Q: What does r²SCAN give for the (100) surface of In3Al2P3As2 [Imm2] (6.1 Å film)?
A: The surface electron affinity (EA) is 4.72 eV.

Q: What does HSE06 give for the (010) surface of CdZn4Se4S [Imm2] (ending in Se over Zn and CdS, from the bulk band edges)?
A: The surface electron affinity (EA) is 4.08 eV.

Q: What does r²SCAN give for the (110) face of anti-bixbyite zinc nitride (terminated by Zn2N over Zn2N2, from the bulk band edges)?
A: The surface electron affinity (EA) is 4.03 eV.

Task: estimate the HSE06 result for the (310) face of NiCoCr4S8 [F-43m] (terminated by half a layer of Cr2S4 over 2 S, from the bulk band edges).
Answer: surface electron affinity (EA) 5.15 eV

Task: estimate the HSE06+D3 result for a 2D sheet of ZrS2I2 [P-1] (1 monolayer).
Answer: surface electron affinity (EA) 4.31 eV

Task: estimate the LDA result for a 2D sheet of Al2Te5 [C2/m] (2-layer-thick film).
Answer: surface electron affinity (EA) 3.98 eV

Q: What does r²SCAN give for the (110) surface of Li4Ga3Si3O12Br [P-43n] (ending in half a plane of Li2Br over O, from the bulk band edges)?
A: The surface electron affinity (EA) is 3.30 eV.

Task: estimate the r²SCAN result for the (100) face of silver tellurite (Ag2TeO3) [P2_1/c] (terminated by Ag2O over TeO, from the bulk band edges).
Answer: surface electron affinity (EA) 3.17 eV

Q: What does HSE06+D3(BJ) give for a 2D sheet of HfSSe [C2/m] (3-layer-thick film)?
A: The surface electron affinity (EA) is 4.98 eV.

Q: What does r²SCAN give for the (0001) face of potassium scandium molybdate (KScMo2O8) [P-3m1] (terminated by half a layer of KO2 over Mo, from the bulk band edges)?
A: The surface electron affinity (EA) is 2.90 eV.

Task: estimate the r2SCAN+rVV10 result for the (010) face of C3H5LiO4 [P2_1/c] (terminated by H over O, from the bulk band edges).
Answer: surface electron affinity (EA) 1.10 eV

Task: estimate the PBEsol result for the (100) face of lithium hexafluoroplatinate(IV) (Li2PtF6) [P4_2/mnm] (9.3 Å thick layer).
Answer: surface electron affinity (EA) 7.89 eV

Q: What does HISS give for the (001) surface of Ca3TaN3 [Cmcm] (5.1 Å film)?
A: The surface electron affinity (EA) is 1.78 eV.

Task: estimate the HSE06 result for the (0001) face of BaCo2(PO4)2 [R-3] (terminated by half a layer of Ba over O, from the bulk band edges).
Answer: surface electron affinity (EA) 0.80 eV

Q: What does BEEF-vdW give for the (100) face of In4AlAs5 [I-4] (14.2 Å thick layer)?
A: The surface electron affinity (EA) is 3.93 eV.

Task: estimate the HSE06 result for the (0001) face of Ba2MgH6 [P-3m1] (terminated by Ba over 3 H, from the bulk band edges).
Answer: surface electron affinity (EA) 0.23 eV

Q: What does HSE06 give for the (10-11) face of sodium indate (NaInO2) [R-3m] (terminated by half a layer of Na over O, from the bulk band edges)?
A: The surface electron affinity (EA) is 2.29 eV.

Task: estimate the r2SCAN+rVV10 result for the (100) face of magnesium amidoborane monoammoniate (Mg(NH3)(H5BN)2) [P2_1/c] (terminated by half a layer of H over half a layer of H, N, half a layer of H and B, from the bulk band edges).
Answer: surface electron affinity (EA) -0.23 eV

Task: estimate the HSE06 result for the (001) surface of Cs2Li3GaO4 [Ibam] (ending in half a plane of Cs over 2 O, from the bulk band edges).
Answer: surface electron affinity (EA) -2.50 eV

Task: estimate the r²SCAN result for the (001) surface of BaSrHf2O6 [I-42m] (ending in Hf2O4 over BaSrO2, from the bulk band edges).
Answer: surface electron affinity (EA) 1.29 eV

Q: What does HSE06 give for the (11-1) surface of BaGe2F6 [C2/c] (ending in F over F (out of GeF), Ge (out of GeF) and F, from the bulk band edges)?
A: The surface electron affinity (EA) is 1.44 eV.

Q: What does r²SCAN give for the (001) surface of SrSi(AsO4)2 [C2/m] (ending in half a plane of Sr over O, from the bulk band edges)?
A: The surface electron affinity (EA) is 0.54 eV.

Task: estimate the r²SCAN result for the (01-1) face of IrP3O9 [P-1] (terminated by O over P, from the bulk band edges).
Answer: surface electron affinity (EA) 5.17 eV

Q: What does r²SCAN give for the (021) face of GaAl7N8 [Cm] (terminated by Al4N4 over GaAl3N4, from the bulk band edges)?
A: The surface electron affinity (EA) is 1.67 eV.